Simulation summary

| compound | space group | system | theory | remark | result |
|---|---|---|---|---|---|
| Co1 O14 S2 Tb2 Te2 | P1̄, No. 2 | - | r2SCAN+U | 4f levels left out | energy above hull 0.0 meV/atom; density 5.31 g/cm³; net moment without 4f moments 3 μB per formula unit; formation energy with spin-orbit coupling -2.142 eV/atom |
| copper(II) selenite (CuSeO₃) | Pbca, No. 61 | - | r2SCAN | - | mean electron mass 4.60 m_e |
| Ge1 Pd1 Zr1 | P6₃mc, No. 186 | - | PBEsol+DMFT | - | largest lasting moment of a d shell in the paramagnet 0.000 μB; largest instantaneous moment of a d shell 0.808 μB; mass enhancement of the quasiparticles 1.009 |
| ordered In₀.₂₅Ga₀.₇₅N | P3m1, No. 156 | Ni substitutional on Ga (Ni_Ga), Wyck. 1b, frac. coords. 1/3 2/3 0.26 | r2SCAN with HSE06 band edges | further charges may be stable | zero phonon line (hole capture at charge -1) 1.38 eV; relaxation energy (hole capture at charge -1) 0.31 eV; mean phonon energy (hole capture at charge -1) 59 meV; lower bound on the Huang Rhys factor (hole capture at charge -1) 5.3; classical barrier to nonradiative capture (hole capture at charge -1) 0.92 eV; emission peak if radiative (hole capture at charge -1) 1.07 eV |
| Ca2 Cd1 O3(001) surface | Immm, No. 71 | d_slab = 15.0 Å | HSE06 | - | surface ionization energy 4.07 eV |
| a-Al₀.₇₈B₀.₁₃Si₀.₀₉O₁.₃₂N₀.₁₅ | - | - | r2SCAN with HSE06's shift | a learned potential made the glass | computed Tauc gap 5.705 eV; refractive index at 633 nm 1.686 |
| ScCo5P3 | Pnma | - | r2SCAN | - | elastic constant (C44) 113 GPa; elastic constant (C55) 124 GPa; elastic constant (C66) 138 GPa |
| Pd5AlSn | P4/mmm | - | r2SCAN | - | states at Fermi level with spin-orbit coupling 0.28 per eV per atom |
| In2Se | C2/m | - | r2SCAN | doubtful: it includes the strain energy of another functional's geometry | energy of formation -0.37 eV/atom |
| Co1 Ga1 Ru1 Zn1 | I4̄m2, No. 119 | - | r2SCAN | - | quadrupole coupling size (Ru) 14.3 MHz; highest NQR line (Ru) 4.28 MHz; field gradient Vzz (Zn) -1.80 ×10²¹ V/m²; field gradient's asymmetry (Zn) 0.00; quadrupole coupling size (Zn) 5.32 MHz; highest NQR line (Zn) 1.60 MHz |
| Ir6 O19 Sr4 | I23, No. 197 | - | r2SCAN | - | vibrational free energy (50 K) 64 meV/atom; vibrational free energy (100 K) 61 meV/atom; vibrational free energy (200 K) 51 meV/atom; vibrational free energy (298 K) 32 meV/atom; vibrational free energy (600 K) -60 meV/atom; vibrational free energy (1000 K) -238 meV/atom |
| F | Fmmm | at 3 GPa | PBEsol+D3 | - | lowest optical phonon at the zone centre (negative if imaginary) -70.15 cm⁻¹ |
| milotaite (PdSbSe) | - | (100) facet | RPBE | - | surface energy 0.27 J/m2 |
| Cl4 H2 Ni5 O16 Se6 | C2/c, No. 15 | - | r2SCAN+U | - | hole mass (at 5° from c) 3.6 m_e; hole mass (at 5° from the normal to the bc plane) 11 m_e; hole mass (along b) 26 m_e |
| alpha-magnesium sesquicarbide | - | -2.4% equibiaxial strain in (001) | r2SCAN | - | static permittivity 9.7 |
| CaIrP | P213 | - | r2SCAN | - | energy of formation -1.13 eV/atom |
| CsZnPdF5 | Imma | - | r2SCAN | - | energy above hull 0.0 meV/atom; cohesive energy 3.64 eV/atom; density 5.07 g/cm³ |
| La6 O12 U1 | R3̄, No. 148 | p-type conduction | r2SCAN + spin-orbit coupling | The holes are so heavy that they may hop rather than move in bands, which the calculation assumes | Seebeck coefficient at 600 K (doping 1e+18 per cm³) 837 μV/K; Seebeck coefficient at 600 K (doping 1e+19 per cm³) 639 μV/K; Seebeck coefficient at 600 K (doping 1e+20 per cm³) 440 μV/K; Seebeck coefficient at 600 K (doping 1e+21 per cm³) 239 μV/K |
| Cd4 S1 Se2 Te3 Zn2 | P1, No. 1 | +2% equibiaxial strain in (100) | HSE06 | - | volume 29.9 Å³/atom |
| K2TlTiCl6 | P-1 | - | r2SCAN+U+rVV10 | - | computed least direct gap 1.81 eV; computed band gap with spin-orbit coupling 1.72 eV |
| TlMnF4 | C2/c | - | r2SCAN+U | - | effective density of valence states at 300 K 1.7e+20 per cm³; distance to the next valence band of its spin 0.47 eV; distance to the valence top of the other spin 0.77 eV |
| Ag2 Ba1 S2 Se2 Si1 | C2, No. 5 | - | r2SCAN+rVV10 | - | mean phonon frequency (Ag) 71 cm-1; mean phonon frequency (Ba) 81 cm-1; mean phonon frequency (Si) 376 cm-1; mean phonon frequency (Se) 145 cm-1; mean phonon frequency (S) 233 cm-1 |
| Mg2 O3 Sr1 | Immm, No. 71 | 600 K | r2SCAN | - | frequency below which heat is carried in 100 nm grains (50%) 227 cm-1; frequency below which heat is carried in 100 nm grains (90%) 453 cm-1 |
| C1 Co2 Ga1 La2 | Immm, No. 71 | - | r2SCAN | - | states at the Fermi level 0.54 per eV per atom |